BiScO4 (#13) by r²SCAN+rVV10 => max. AOFM for longitudinal acoustic waves 8.24 10⁻¹⁵ s³/kg, largest Brillouin scattering figure of merit n⁷p²/ρv 339.6 10⁻⁹ m² s/kg, pressure coefficient of the mean refractive index -4.73 10⁻³ per GPa, max. stress optical coefficient (SOC) 9.60 per TPa